Calculated properties

When V2O3F (space group Imma) is calculated with r2SCAN+U, the unit-cell volume is 252.0 Å³ and the number of atoms in the cell is 24. We ran PBE+D3(BJ) on GeSSe (space group P3m1) and found that its unit-cell volume (Z = 1) is 62.36 Å³. We ran MACE-MPA-0 (machine-learned potential) on Sr2PtAl2Ga (space group P-6m2) and found that its unit-cell volume is 157.0 Å³ and its number of atoms in the cell is 6. We ran DFT-PBE on LiMnNiGe (space group F-43m) and found that its unit-cell volume (16 atoms) is 200.0 Å³. We ran r2SCAN+D3(BJ) on indium antimonate (space group P21/c) and found that its unit-cell volume (Z = 2) is 145.5 Å³ and its volume per atom is 12.12 Å³. When Li2PbSn2 (space group I4mm) is calculated with DFT-r2SCAN, the unit-cell volume is 227.5 Å³ and the number of formula units Z is 2. We ran DFT-r2SCAN on GaSc4N5 (space group I4/m) and found that its unit-cell volume is 222.4 Å³ and its number of formula units Z is 2. When MgPt6Ag (space group Fm-3m) is calculated with DFT-PBE, the unit-cell volume (Z = 4) is 506.6 Å³. We ran EAM (force field) on A15 Mo3Pt (space group Pm-3n) and found that its unit-cell volume is 128.3 Å³ and its number of atoms in the cell is 8. When CeThN2 (space group R-3m) is calculated with r2SCAN+rVV10, the unit-cell volume (hexagonal axes) is 202.1 Å³, the number of atoms in the cell is 12 and the volume per atom is 16.84 Å³. When CeLu2In3 (space group P4/mmm) is calculated with DFT-PBEsol, the unit-cell volume (Z = 1) is 146.6 Å³ and the volume per atom is 24.44 Å³. We ran SevenNet-0 (machine-learned potential) on Ta4TiFe (space group C2/m) and found that its unit-cell volume (Z = 2) is 200.8 Å³. When AlSiO2N (space group Cc) is calculated with DFT-r2SCAN, the unit-cell volume is 170.2 Å³ and the number of atoms in the cell is 20. We ran DFT-r2SCAN on Cu3CeBi2 (space group P-3m1) and found that its unit-cell volume is 128.3 Å³ and its number of formula units Z is 1. We ran DFT-r2SCAN on CoFe (space group Pm-3m) and found that its unit-cell volume is 22.83 Å³ and its number of formula units Z is 1. When ScIn3S6 (space group R-3) is calculated with PET-OMat-S (machine-learned potential), the unit-cell volume (hexagonal axes) is 1350 Å³ and the number of formula units Z is 6. When Ag5Br8 (space group C2/m) is calculated with r2SCAN+rVV10, the unit-cell volume is 689.8 Å³ and the number of formula units Z is 2. When TiIrGe (space group Pnma) is calculated with DFT-PBEsol, the unit-cell volume (12 atoms) is 180.0 Å³. When MnCoPd3Ni3 (space group P-4m2) is calculated with DFT-PBEsol, the unit-cell volume (8 atoms) is 99.41 Å³ and the volume per atom is 12.43 Å³. When C6H14I4N2O2Zn (space group P-1) is calculated with r2SCAN+rVV10, the unit-cell volume (58 atoms) is 816.1 Å³ and the volume per atom is 14.07 Å³. When W2Ru7Ni (space group P3m1) is calculated with DFT-r2SCAN, the unit-cell volume (Z = 1) is 138.1 Å³ and the volume per atom is 13.81 Å³. We ran r2SCAN+rVV10 on C2H4Cl2Pt (space group P-1) and found that its unit-cell volume is 720.4 Å³, its number of formula units Z is 6 and its volume per atom is 13.34 Å³. When VRe2O8 (space group P-3m1) is calculated with rev-vdW-DF2 (remark: doubtful), the unit-cell volume is 167.6 Å³ and the number of formula units Z is 1. We ran rMS-RPBEl on SrFeCoP2 (space group I-4m2) and found that its unit-cell volume is 165.4 Å³ and its number of atoms in the cell is 10.